At the r²SCAN level, MgTi2V (P4/mmm) shows a Re(ε) at 633 nm of 3.8 and a dielectric loss factor ε″ at 633 nm wavelength of 19.
According to r2SCAN+rVV10, tetragonal AuSnBi2 intermetallic (P4/nmm, no. 129) has a Re(ε) at 633 nm of -17 and a dielectric loss factor ε″ at 633 nm wavelength of 27.
According to r²SCAN, LaNiCuSn2 (P4/nmm) has a Re(ε) at 633 nm of 1.2 and a dielectric loss factor ε″ at 633 nm wavelength of 13.
According to r2SCAN+rVV10, orthorhombic Ca2AuSb (calcium gold antimonide) (Amm2, no. 38) has a Re(ε) at 633 nm of 12 and a dielectric loss factor ε″ at 633 nm wavelength of 14.
According to r²SCAN, rhombohedral Zr3NbC4 (zirconium niobium carbide) (R-3m, no. 166) has a Re(ε) at 633 nm of 8.5 and a dielectric loss factor ε″ at 633 nm wavelength of 13.
According to r²SCAN, monoclinic Rh4Sn3Ge (rhodium tin germanide) (Pm, no. 6) has a Re(ε) at 633 nm of -1.0 and a dielectric loss factor ε″ at 633 nm wavelength of 17.
At the r²SCAN level, orthorhombic LaAg5Al7 intermetallic (Imm2, no. 44) shows a Re(ε) at 633 nm of -5.1 and a dielectric loss factor ε″ at 633 nm wavelength of 31.
According to r²SCAN, TaCuAu (P-6m2) has a Re(ε) at 633 nm of -0.99 and a dielectric loss factor ε″ at 633 nm wavelength of 39.
At the r²SCAN level, NiAlON (P4/nmm) shows a Re(ε) at 633 nm of 8.2 and a dielectric loss factor ε″ at 633 nm wavelength of 7.7.
At the r²SCAN level, tetragonal Ca2PtZn7 intermetallic (P-4m2, no. 115) shows a Re(ε) at 633 nm of -18 and a dielectric loss factor ε″ at 633 nm wavelength of 9.4.
At the r²SCAN level, tetragonal MgPd14Al intermetallic (P4/mmm, no. 123) shows a Re(ε) at 633 nm of -13 and a dielectric loss factor ε″ at 633 nm wavelength of 19.
According to r²SCAN, monoclinic Ca5MgNi4 intermetallic (C2/m, no. 12) has a Re(ε) at 633 nm of -4.3 and a dielectric loss factor ε″ at 633 nm wavelength of 12.
According to r²SCAN, monoclinic La3Pd4Zn2 intermetallic (C2/m, no. 12) has a Re(ε) at 633 nm of -3.7 and a dielectric loss factor ε″ at 633 nm wavelength of 12.
According to r²SCAN, cubic Fe7Zn intermetallic (Fm-3m, no. 225) has a Re(ε) at 633 nm of -7.0 and a dielectric loss factor ε″ at 633 nm wavelength of 18.
At the r²SCAN level, BaRh2B2N (I4/mmm) shows a Re(ε) at 633 nm of 7.0 and a dielectric loss factor ε″ at 633 nm wavelength of 13.
According to r²SCAN, tetragonal BaIrSnGe (barium iridium tin germanide) (P4/nmm, no. 129) has a Re(ε) at 633 nm of -5.4 and a dielectric loss factor ε″ at 633 nm wavelength of 15.
According to r2SCAN+rVV10, monoclinic Zr2Te3 (zirconium telluride) (C2/m, no. 12) has a Re(ε) at 633 nm of 4.2 and a dielectric loss factor ε″ at 633 nm wavelength of 11.
At the r²SCAN level, Ru2NbGe (I4/mmm) shows a Re(ε) at 633 nm of 24 and a dielectric loss factor ε″ at 633 nm wavelength of 25.
At the r²SCAN level, YbAg2Se2 (P-3m1) shows a Re(ε) at 633 nm of 7.1 and a dielectric loss factor ε″ at 633 nm wavelength of 2.0.
According to r²SCAN, cubic RuPtAl2 intermetallic (Fm-3m, no. 225) has a Re(ε) at 633 nm of 1.0 and a dielectric loss factor ε″ at 633 nm wavelength of 15.
According to r²SCAN, tetragonal Ti5MoBi2 intermetallic (I4/mmm, no. 139) has a Re(ε) at 633 nm of 5.2 and a dielectric loss factor ε″ at 633 nm wavelength of 25.
According to r²SCAN, tetragonal LaCu4Sb3 (lanthanum copper antimonide) (P4/mmm, no. 123) has a Re(ε) at 633 nm of 4.0 and a dielectric loss factor ε″ at 633 nm wavelength of 23.
According to r²SCAN, NiAs-type CuSn has a Re(ε) at 633 nm of -31 and a dielectric loss factor ε″ at 633 nm wavelength of 31.
At the r²SCAN level, Dy2OsB6 (Pbam) shows a Re(ε) at 633 nm of 14 and a dielectric loss factor ε″ at 633 nm wavelength of 14.